Formula & Symmetry & Functional & Result \\
\hline
Ni2 P2 Zr1 & I4/mmm, tetragonal & WC & unit cell volume (10 atoms) 128.7 Å³ \\
Ga1 Mg1 Ni1 O4 & Imma, orthorhombic & MACE-MPA-0 (machine-learned potential) & unit cell volume (Z = 4) 288.1 Å³; volume per atom 10.29 Å³ \\
Au7 Mo1 & Im-3m, cubic & revPBE & unit cell volume (16 atoms) 296.0 Å³ \\
BaCaMg4Bi4 & Cmmm & HSE & unit cell volume (20 atoms) 621.0 Å³; volume per atom 31.05 Å³ \\
Fe1 Pd12 Sn3 & P4/mmm, tetragonal & r²SCAN & unit cell volume 249.9 Å³; number of formula units Z 1; volume per atom 15.62 Å³ \\
Cd1 S2 Zn1 & P3m1, trigonal & PBEsol+D3(BJ) & unit cell volume 86.68 Å³; number of formula units Z 1 \\
Ba1 Bi2 O6 & P-31m, trigonal & r2SCAN+rVV10 & unit cell volume (Z = 1) 154.9 Å³ \\
N1 P1 Y10 & P2/m, monoclinic & GGA-PBEsol & unit cell volume (12 atoms) 331.9 Å³ \\
rocksalt AgI & - & GGA-PBEsol & unit cell volume 215.8 Å³; number of atoms in the cell 8; volume per atom 26.98 Å³ \\
WPt6Sn & P4/mmm & r²SCAN & unit cell volume 127.0 Å³; number of formula units Z 1 \\
KTiF5 & C2221 & GGA-PBE & unit cell volume 486.4 Å³; number of formula units Z 4; volume per atom 17.37 Å³ \\
ScCo3Al4 & Im-3m & LDA & unit cell volume (16 atoms) 201.8 Å³ \\
B1 ZnS & - & GGA-PBE & unit cell volume (Z = 4) 132.3 Å³; volume per atom 16.54 Å³ \\
B6 Be1 Mg1 & Imma, orthorhombic & r2SCAN+rVV10 & unit cell volume (Z = 8) 545.9 Å³ \\
Mg2Zn3O5 & Imm2 & MS-PBEl & unit cell volume 244.1 Å³; number of formula units Z 2; volume per atom 12.20 Å³ \\
As1 Sb3 Y4 & Pm-3m, cubic & r²SCAN & unit cell volume 229.3 Å³; number of formula units Z 1; volume per atom 28.67 Å³ \\